HSE06 + spin-orbit coupling run on YSc3O6 (space group Ia-3, No. 206), conduction-band electrons finished: absolute Seebeck coefficient S(T = 600 K) at doping level N = 1e+18 cm⁻³ = -589 μV/K, absolute Seebeck coefficient S(T = 600 K) at doping level N = 1e+19 cm⁻³ = -391 μV/K, absolute Seebeck coefficient S(T = 600 K) at doping level N = 1e+20 cm⁻³ = -201 μV/K, absolute Seebeck coefficient S(T = 600 K) at doping level N = 1e+21 cm⁻³ = -59 μV/K
r2SCAN + spin-orbit coupling run on cubic rubidium magnesium fluoride, p-type carriers finished: absolute Seebeck coefficient S(T = 600 K) at doping level N = 1e+18 cm⁻³ = 885 μV/K, absolute Seebeck coefficient S(T = 600 K) at doping level N = 1e+19 cm⁻³ = 687 μV/K, absolute Seebeck coefficient S(T = 600 K) at doping level N = 1e+20 cm⁻³ = 488 μV/K, absolute Seebeck coefficient S(T = 600 K) at doping level N = 1e+21 cm⁻³ = 292 μV/K
r2SCAN + spin-orbit coupling run on Ba2V2O7 (space group C2/m), electrons finished: absolute Seebeck coefficient S(T = 600 K) at doping level N = 1e+18 cm⁻³ = -794 μV/K, absolute Seebeck coefficient S(T = 600 K) at doping level N = 1e+19 cm⁻³ = -595 μV/K, absolute Seebeck coefficient S(T = 600 K) at doping level N = 1e+20 cm⁻³ = -397 μV/K, absolute Seebeck coefficient S(T = 600 K) at doping level N = 1e+21 cm⁻³ = -201 μV/K
r2SCAN + spin-orbit coupling run on InSnTe (space group R-3m), holes (remark: The undoped crystal's own electrons and holes change the coefficient by 10 μV/K or more up to 10¹⁸ per cm³ at 300 K, up to 10¹⁹ at 600 K and up to 10¹⁹ at 900 K, and the second set's often at heavier doping and lower temperature too. Those values, of which some even have their sign reversed, hang on the gap, and on giving electrons and holes the same relaxation time. r2SCAN usually makes a gap too narrow. HSE06 gives these bands a gap of 0.20 eV) finished: absolute Seebeck coefficient S(T = 600 K) at doping level N = 1e+18 cm⁻³ = -11 μV/K, absolute Seebeck coefficient S(T = 600 K) at doping level N = 1e+19 cm⁻³ = 178 μV/K, absolute Seebeck coefficient S(T = 600 K) at doping level N = 1e+20 cm⁻³ = 108 μV/K
HSE06 + spin-orbit coupling run on PtSeS (space group P3m1), holes finished: absolute Seebeck coefficient S(T = 600 K) at doping level N = 1e+18 cm⁻³ = 423 μV/K, absolute Seebeck coefficient S(T = 600 K) at doping level N = 1e+19 cm⁻³ = 373 μV/K, absolute Seebeck coefficient S(T = 600 K) at doping level N = 1e+20 cm⁻³ = 194 μV/K, absolute Seebeck coefficient S(T = 600 K) at doping level N = 1e+21 cm⁻³ = 68 μV/K
r2SCAN + spin-orbit coupling run on AgTaO(SeO3)2 (space group Cmcm), electrons finished: absolute Seebeck coefficient S(T = 600 K) at doping level N = 1e+18 cm⁻³ = -714 μV/K, absolute Seebeck coefficient S(T = 600 K) at doping level N = 1e+19 cm⁻³ = -516 μV/K, absolute Seebeck coefficient S(T = 600 K) at doping level N = 1e+20 cm⁻³ = -318 μV/K, absolute Seebeck coefficient S(T = 600 K) at doping level N = 1e+21 cm⁻³ = -132 μV/K
r2SCAN + spin-orbit coupling run on Bi2In2Se5 (space group P-3m1, No. 164), p-type carriers (remark: The undoped crystal's own electrons and holes change the coefficient by 10 μV/K or more up to 10²⁰ per cm³ at 300 K, up to 10²¹ at 600 K and up to 10²¹ at 900 K, and the second set's often at heavier doping and lower temperature too. Those values, of which some even have their sign reversed, hang on the overlap, and on giving electrons and holes the same relaxation time. r2SCAN can close a real gap. HSE06 gives these bands no gap) finished: absolute Seebeck coefficient S(T = 600 K) at doping level N = 1e+19 cm⁻³ = 4 μV/K, absolute Seebeck coefficient S(T = 600 K) at doping level N = 1e+20 cm⁻³ = 8 μV/K, absolute Seebeck coefficient S(T = 600 K) at doping level N = 1e+21 cm⁻³ = 27 μV/K
r2SCAN + spin-orbit coupling run on InAlP2 (space group I-42d, No. 122), p-type carriers finished: absolute Seebeck coefficient S(T = 600 K) at doping level N = 1e+18 cm⁻³ = 662 μV/K, absolute Seebeck coefficient S(T = 600 K) at doping level N = 1e+19 cm⁻³ = 464 μV/K, absolute Seebeck coefficient S(T = 600 K) at doping level N = 1e+20 cm⁻³ = 272 μV/K, absolute Seebeck coefficient S(T = 600 K) at doping level N = 1e+21 cm⁻³ = 109 μV/K
HSE06 + spin-orbit coupling run on PbZrO3 (lead zirconate) (space group P4mm, No. 99), conduction-band electrons finished: absolute Seebeck coefficient S(T = 600 K) at doping level N = 1e+18 cm⁻³ = -455 μV/K, absolute Seebeck coefficient S(T = 600 K) at doping level N = 1e+19 cm⁻³ = -261 μV/K, absolute Seebeck coefficient S(T = 600 K) at doping level N = 1e+20 cm⁻³ = -97 μV/K
r2SCAN + spin-orbit coupling run on Cu2AuAsSe4 (space group I-42m, No. 121), p-type carriers (remark: The undoped crystal's own electrons and holes change the coefficient by 10 μV/K or more up to 10²¹ per cm³ at 300 K, up to 10²¹ at 600 K and up to 10²¹ at 900 K, and the second set's often at heavier doping and lower temperature too. Those values hang on the overlap, and on giving electrons and holes the same relaxation time. r2SCAN can close a real gap) finished: absolute Seebeck coefficient S(T = 600 K) at doping level N = 1e+18 cm⁻³ = 36 μV/K, absolute Seebeck coefficient S(T = 600 K) at doping level N = 1e+19 cm⁻³ = 36 μV/K, absolute Seebeck coefficient S(T = 600 K) at doping level N = 1e+20 cm⁻³ = 41 μV/K, absolute Seebeck coefficient S(T = 600 K) at doping level N = 1e+21 cm⁻³ = 60 μV/K
r2SCAN + spin-orbit coupling run on cubic rubidium telluride, conduction-band electrons finished: absolute Seebeck coefficient S(T = 600 K) at doping level N = 1e+18 cm⁻³ = -436 μV/K, absolute Seebeck coefficient S(T = 600 K) at doping level N = 1e+19 cm⁻³ = -243 μV/K, absolute Seebeck coefficient S(T = 600 K) at doping level N = 1e+20 cm⁻³ = -87 μV/K
HSE06 + spin-orbit coupling run on SrBr2 (strontium bromide) (space group Pnma, No. 62), p-type carriers finished: absolute Seebeck coefficient S(T = 600 K) at doping level N = 1e+18 cm⁻³ = 736 μV/K, absolute Seebeck coefficient S(T = 600 K) at doping level N = 1e+19 cm⁻³ = 538 μV/K, absolute Seebeck coefficient S(T = 600 K) at doping level N = 1e+20 cm⁻³ = 342 μV/K, absolute Seebeck coefficient S(T = 600 K) at doping level N = 1e+21 cm⁻³ = 156 μV/K
HSE06 + spin-orbit coupling run on Cu2TiS3 (space group C2/m, No. 12), conduction-band electrons finished: absolute Seebeck coefficient S(T = 600 K) at doping level N = 1e+18 cm⁻³ = -644 μV/K, absolute Seebeck coefficient S(T = 600 K) at doping level N = 1e+19 cm⁻³ = -446 μV/K, absolute Seebeck coefficient S(T = 600 K) at doping level N = 1e+20 cm⁻³ = -250 μV/K, absolute Seebeck coefficient S(T = 600 K) at doping level N = 1e+21 cm⁻³ = -63 μV/K
HSE06 + spin-orbit coupling run on TlHgAsS3 (space group Cmce, No. 64), p-type carriers finished: absolute Seebeck coefficient S(T = 600 K) at doping level N = 1e+18 cm⁻³ = 691 μV/K, absolute Seebeck coefficient S(T = 600 K) at doping level N = 1e+19 cm⁻³ = 493 μV/K, absolute Seebeck coefficient S(T = 600 K) at doping level N = 1e+20 cm⁻³ = 299 μV/K, absolute Seebeck coefficient S(T = 600 K) at doping level N = 1e+21 cm⁻³ = 122 μV/K
r2SCAN + spin-orbit coupling run on MgCuP (space group Pnma, No. 62), p-type carriers (remark: The undoped crystal's own electrons and holes change the coefficient by 10 μV/K or more up to 10¹⁸ per cm³ at 300 K, up to 10¹⁹ at 600 K and up to 10²⁰ at 900 K, and the second set's often at heavier doping and lower temperature too. Those values, of which some even have their sign reversed, hang on the gap, and on giving electrons and holes the same relaxation time. r2SCAN usually makes a gap too narrow. HSE06 gives these bands a gap of 0.50 eV) finished: absolute Seebeck coefficient S(T = 600 K) at doping level N = 1e+18 cm⁻³ = 22 μV/K, absolute Seebeck coefficient S(T = 600 K) at doping level N = 1e+19 cm⁻³ = 192 μV/K, absolute Seebeck coefficient S(T = 600 K) at doping level N = 1e+20 cm⁻³ = 178 μV/K, absolute Seebeck coefficient S(T = 600 K) at doping level N = 1e+21 cm⁻³ = 59 μV/K
r2SCAN + spin-orbit coupling run on Ba(OH)2·3H2O (space group Pnma), holes (remark: The holes are so heavy that they may hop rather than move in bands, which the calculation assumes) finished: absolute Seebeck coefficient S(T = 600 K) at doping level N = 1e+18 cm⁻³ = 826 μV/K, absolute Seebeck coefficient S(T = 600 K) at doping level N = 1e+19 cm⁻³ = 628 μV/K, absolute Seebeck coefficient S(T = 600 K) at doping level N = 1e+20 cm⁻³ = 430 μV/K, absolute Seebeck coefficient S(T = 600 K) at doping level N = 1e+21 cm⁻³ = 232 μV/K
HSE06 + spin-orbit coupling run on CuAu-ordered copper aluminum diselenide, conduction-band electrons finished: absolute Seebeck coefficient S(T = 600 K) at doping level N = 1e+18 cm⁻³ = -394 μV/K, absolute Seebeck coefficient S(T = 600 K) at doping level N = 1e+19 cm⁻³ = -206 μV/K, absolute Seebeck coefficient S(T = 600 K) at doping level N = 1e+20 cm⁻³ = -74 μV/K
r2SCAN + spin-orbit coupling run on Sr2MgH6 (space group P-3m1, No. 164), conduction-band electrons finished: absolute Seebeck coefficient S(T = 600 K) at doping level N = 1e+18 cm⁻³ = -642 μV/K, absolute Seebeck coefficient S(T = 600 K) at doping level N = 1e+19 cm⁻³ = -444 μV/K, absolute Seebeck coefficient S(T = 600 K) at doping level N = 1e+20 cm⁻³ = -252 μV/K, absolute Seebeck coefficient S(T = 600 K) at doping level N = 1e+21 cm⁻³ = -91 μV/K
HSE06 + spin-orbit coupling run on Li2SiO3 (lithium metasilicate) (space group Cmc2_1, No. 36), conduction-band electrons finished: absolute Seebeck coefficient S(T = 600 K) at doping level N = 1e+18 cm⁻³ = -508 μV/K, absolute Seebeck coefficient S(T = 600 K) at doping level N = 1e+19 cm⁻³ = -312 μV/K, absolute Seebeck coefficient S(T = 600 K) at doping level N = 1e+20 cm⁻³ = -135 μV/K
r2SCAN + spin-orbit coupling run on TlCl2 (space group I41/a), holes (remark: The holes are so heavy that they may hop rather than move in bands, which the calculation assumes) finished: absolute Seebeck coefficient S(T = 600 K) at doping level N = 1e+18 cm⁻³ = 785 μV/K, absolute Seebeck coefficient S(T = 600 K) at doping level N = 1e+19 cm⁻³ = 586 μV/K, absolute Seebeck coefficient S(T = 600 K) at doping level N = 1e+20 cm⁻³ = 388 μV/K, absolute Seebeck coefficient S(T = 600 K) at doping level N = 1e+21 cm⁻³ = 190 μV/K
HSE06 + spin-orbit coupling run on Ca3MgO4 (space group Cmmm, No. 65), conduction-band electrons finished: absolute Seebeck coefficient S(T = 600 K) at doping level N = 1e+18 cm⁻³ = -583 μV/K, absolute Seebeck coefficient S(T = 600 K) at doping level N = 1e+19 cm⁻³ = -386 μV/K, absolute Seebeck coefficient S(T = 600 K) at doping level N = 1e+20 cm⁻³ = -206 μV/K, absolute Seebeck coefficient S(T = 600 K) at doping level N = 1e+21 cm⁻³ = -85 μV/K
r2SCAN + spin-orbit coupling run on Cs4CdSb2Cl12 (space group R-3m, No. 166), conduction-band electrons finished: absolute Seebeck coefficient S(T = 600 K) at doping level N = 1e+18 cm⁻³ = -595 μV/K, absolute Seebeck coefficient S(T = 600 K) at doping level N = 1e+19 cm⁻³ = -398 μV/K, absolute Seebeck coefficient S(T = 600 K) at doping level N = 1e+20 cm⁻³ = -205 μV/K, absolute Seebeck coefficient S(T = 600 K) at doping level N = 1e+21 cm⁻³ = -30 μV/K
r2SCAN+U + spin-orbit coupling run on SrNiO3 (strontium nickelate) (space group P6_3mc, No. 186), conduction-band electrons finished: absolute Seebeck coefficient S(T = 600 K) at doping level N = 1e+18 cm⁻³ = -801 μV/K, absolute Seebeck coefficient S(T = 600 K) at doping level N = 1e+19 cm⁻³ = -602 μV/K, absolute Seebeck coefficient S(T = 600 K) at doping level N = 1e+20 cm⁻³ = -404 μV/K, absolute Seebeck coefficient S(T = 600 K) at doping level N = 1e+21 cm⁻³ = -210 μV/K
HSE06 + spin-orbit coupling run on GeBr2F10 (space group P21/c), electrons finished: absolute Seebeck coefficient S(T = 600 K) at doping level N = 1e+18 cm⁻³ = -674 μV/K, absolute Seebeck coefficient S(T = 600 K) at doping level N = 1e+19 cm⁻³ = -476 μV/K, absolute Seebeck coefficient S(T = 600 K) at doping level N = 1e+20 cm⁻³ = -280 μV/K, absolute Seebeck coefficient S(T = 600 K) at doping level N = 1e+21 cm⁻³ = -105 μV/K
HSE06 + spin-orbit coupling run on Bi2Sb2Te3Se3 (space group R3m), holes finished: absolute Seebeck coefficient S(T = 600 K) at doping level N = 1e+20 cm⁻³ = 167 μV/K
r2SCAN + spin-orbit coupling run on orthorhombic barium disilicide, p-type carriers (remark: The undoped crystal's own electrons and holes change the coefficient by 10 μV/K or more up to 10¹⁸ per cm³ at 900 K, and the second set's often at heavier doping and lower temperature too. Those values hang on the gap, and on giving electrons and holes the same relaxation time. r2SCAN usually makes a gap too narrow. HSE06 gives these bands a gap of 1.28 eV) finished: absolute Seebeck coefficient S(T = 600 K) at doping level N = 1e+18 cm⁻³ = 614 μV/K, absolute Seebeck coefficient S(T = 600 K) at doping level N = 1e+19 cm⁻³ = 417 μV/K, absolute Seebeck coefficient S(T = 600 K) at doping level N = 1e+20 cm⁻³ = 231 μV/K, absolute Seebeck coefficient S(T = 600 K) at doping level N = 1e+21 cm⁻³ = 87 μV/K
HSE06 + spin-orbit coupling run on BaNbVO6 (space group P3, No. 143), p-type carriers finished: absolute Seebeck coefficient S(T = 600 K) at doping level N = 1e+18 cm⁻³ = 769 μV/K, absolute Seebeck coefficient S(T = 600 K) at doping level N = 1e+19 cm⁻³ = 571 μV/K, absolute Seebeck coefficient S(T = 600 K) at doping level N = 1e+20 cm⁻³ = 377 μV/K, absolute Seebeck coefficient S(T = 600 K) at doping level N = 1e+21 cm⁻³ = 205 μV/K
r2SCAN + spin-orbit coupling run on Y3ScS6 (space group P2_1/m, No. 11), conduction-band electrons finished: absolute Seebeck coefficient S(T = 600 K) at doping level N = 1e+18 cm⁻³ = -581 μV/K, absolute Seebeck coefficient S(T = 600 K) at doping level N = 1e+19 cm⁻³ = -383 μV/K, absolute Seebeck coefficient S(T = 600 K) at doping level N = 1e+20 cm⁻³ = -190 μV/K, absolute Seebeck coefficient S(T = 600 K) at doping level N = 1e+21 cm⁻³ = -38 μV/K
r2SCAN + spin-orbit coupling run on In3AsP2 (space group Cc), holes (remark: The undoped crystal's own electrons and holes change the coefficient by 10 μV/K or more up to 10¹⁸ per cm³ at 900 K, and the second set's often at heavier doping and lower temperature too. Those values hang on the gap, and on giving electrons and holes the same relaxation time. r2SCAN usually makes a gap too narrow. HSE06 gives these bands a gap of 1.02 eV) finished: absolute Seebeck coefficient S(T = 600 K) at doping level N = 1e+18 cm⁻³ = 599 μV/K, absolute Seebeck coefficient S(T = 600 K) at doping level N = 1e+19 cm⁻³ = 403 μV/K, absolute Seebeck coefficient S(T = 600 K) at doping level N = 1e+20 cm⁻³ = 221 μV/K, absolute Seebeck coefficient S(T = 600 K) at doping level N = 1e+21 cm⁻³ = 84 μV/K
HSE06 + spin-orbit coupling run on Ag2CdSiSe4 (space group I-42m, No. 121), p-type carriers finished: absolute Seebeck coefficient S(T = 600 K) at doping level N = 1e+18 cm⁻³ = 679 μV/K, absolute Seebeck coefficient S(T = 600 K) at doping level N = 1e+19 cm⁻³ = 481 μV/K, absolute Seebeck coefficient S(T = 600 K) at doping level N = 1e+20 cm⁻³ = 286 μV/K, absolute Seebeck coefficient S(T = 600 K) at doping level N = 1e+21 cm⁻³ = 117 μV/K
HSE06 + spin-orbit coupling run on ZnSb2O6 (space group P42/mnm), holes finished: absolute Seebeck coefficient S(T = 600 K) at doping level N = 1e+18 cm⁻³ = 797 μV/K, absolute Seebeck coefficient S(T = 600 K) at doping level N = 1e+19 cm⁻³ = 599 μV/K, absolute Seebeck coefficient S(T = 600 K) at doping level N = 1e+20 cm⁻³ = 401 μV/K, absolute Seebeck coefficient S(T = 600 K) at doping level N = 1e+21 cm⁻³ = 205 μV/K
r2SCAN + spin-orbit coupling run on vacancy-ordered double perovskite Cs2SnCl6 (space group Fm-3m), holes finished: absolute Seebeck coefficient S(T = 600 K) at doping level N = 1e+18 cm⁻³ = 796 μV/K, absolute Seebeck coefficient S(T = 600 K) at doping level N = 1e+19 cm⁻³ = 597 μV/K, absolute Seebeck coefficient S(T = 600 K) at doping level N = 1e+20 cm⁻³ = 399 μV/K, absolute Seebeck coefficient S(T = 600 K) at doping level N = 1e+21 cm⁻³ = 202 μV/K